SrCaNI (P6̄m2) | HSE06 hybrid DFT | transverse speed of sound in a polycrystal 2.567 km/s | elastic Debye temperature 290.8 K
Ti₄W₂C₃P₃ (C2/c) | r2SCAN meta-GGA | mean interband ε2 from 800 to 2500 nm 35
C₆H₁₀Ag₂I₂N₂S₂ (P1̄) | r2SCAN+rVV10 | electron density of states mass 3.1 m_e | effective density of conduction states at 300 K 1.4e+20 per cm³ | distance to the next conduction band 0.21 eV | hole mass 4.3 m_e | hole density of states mass 3.3 m_e | effective density of valence states at 300 K 1.5e+20 per cm³
Li₂MoO₄ (R3̄), conduction-band electrons | HSE06 + spin-orbit coupling (remark: The electrons are so heavy that they may hop rather than move in bands, which the calculation assumes) | Seebeck coefficient at 600 K (doping 1e+18 per cm³) -844 μV/K | Seebeck coefficient at 600 K (doping 1e+19 per cm³) -646 μV/K | Seebeck coefficient at 600 K (doping 1e+20 per cm³) -448 μV/K | Seebeck coefficient at 600 K (doping 1e+21 per cm³) -252 μV/K
ZrSnW2N6 (C2/c) | r2SCAN+rVV10 | volume 14.7 Å³/atom
C₁₀H₁₀BrNS (P1̄) | r2SCAN+rVV10 shifted to the HSE06 gap | onset of direct absorption at 1 per μm 3.49 eV | calculated onset above band gap 0.02 eV | onset of direct absorption at 10 per μm 3.71 eV | direct absorption at 589 nm 0.00 per μm | efficiency of an ideal solar cell 0.5 μm thick by direct absorption 1.3 %
ZrCrAs (P6̄2m) | r2SCAN+DMFT at 600 K with a fixed double counting, paramagnetic | paramagnet's gap by DMFT 0.0 eV | lasting local moment by DMFT 1.51 μB
AgAsS (Pnma) | r2SCAN+rVV10 | density 5.18 g/cm³ | energy above competing phases 30 meV/atom | cohesive energy 3.20 eV/atom
Ba₂CaAl₂P₄ (C2/m), T = 600 K | r2SCAN+rVV10 | median free path (heat carriers) 13 nm | median speed (heat carriers) 2.5 km/s | median lifetime (heat carriers) 5.8 ps
NaLi₄ReO₆ (C2/m) | r2SCAN + spin-orbit coupling | valence spin splitting 0.00 meV | valence spin splitting coefficient α 0.00 eV Å | conduction spin splitting 0.00 meV | conduction spin splitting coefficient α 0.00 eV Å
KBaYSi₂O₇ (P2₁/c) | r2SCAN meta-GGA | energy above hull 0.0 meV/atom | cohesive energy 6.27 eV/atom | density 4.05 g/cm³
La₂MgFeO₆ (C2/m) | r2SCAN+U | distance to the next valence band of its spin 0.52 eV
BaSnSb₂ (I4/mcm), 121Sb Mössbauer spectrum | r2SCAN+rVV10 | isomer shift against InSb (Sb) -0.50 mm/s | quadrupole coupling (Sb) 16.57 mm/s | field gradient Vzz (Sb) -37.8 ×10²¹ V/m² | field gradient's asymmetry (Sb) 0.43
Hf3PtN (Pnma) | r2SCAN meta-GGA | volume 16.7 Å³/atom
GaAl₂BP₄ (P3m1) | DFT-LDA | volume 17.9 Å³/atom
CuCdPu₂O₈ (Cmmm) | r2SCAN shifted to the HSE06 gap | refractive index at long wavelengths 2.57 | electronic permittivity 6.60 | refractive index at 589 nm 3.00 | birefringence at long wavelengths 0.669 | birefringence at 589 nm 1.263 | onset of direct absorption at 1 per μm 2.29 eV